Simulation summary

DFT-PBEsol run on Cd2InO6Ta (R3) finished: cell volume V (hexagonal axes, Z = 3) = 374.8 Å³
DFT-PBEsol run on InO7Pt2Y (Imma) finished: conventional cell volume = 510.2 Å³, number of formula units Z = 4
r²SCAN+rVV10 run on MgTe3Zn2 (Imm2) finished: cell volume V = 357.8 Å³, number of atoms in the cell = 12
r²SCAN+rVV10 run on Nb2OTe4Cl10 (P-1) finished: volume of the conventional unit cell (Z = 1) = 464.8 Å³
BEEF-vdW run on BCuHg2S4 (I-4) finished: unit cell volume (16 atoms) = 323.7 Å³
DFT-PBEsol run on CdMg2S6Zn3 (P31m) finished: unit cell volume = 254.3 Å³, number of formula units Z = 1, volume per atom = 21.19 Å³
DFT-PBEsol run on GaO3Ti (R3c) finished: conventional cell volume (hexagonal axes, 30 atoms) = 305.9 Å³
DFT-PBEsol run on CaSnZn (Cmcm) finished: unit cell volume = 282.7 Å³, number of formula units Z = 4
SevenNet-l3i5 (machine-learned potential) run on WC (Fm-3m) finished: unit cell volume = 84.65 Å³, number of formula units Z = 4
r²SCAN+U run on CrKO6Te2 (R3) finished: unit cell volume (hexagonal axes, 30 atoms) = 480.9 Å³, volume per atom = 16.03 Å³
r²SCAN+rVV10 run on BrF2Tl (C2/m) finished: unit-cell volume = 335.4 Å³, number of formula units Z = 4
SevenNet-l3i5 (machine-learned potential) run on AlAs4In5Sb2 (C222) finished: unit cell volume = 736.4 Å³, number of atoms in the cell = 24, volume per atom = 30.68 Å³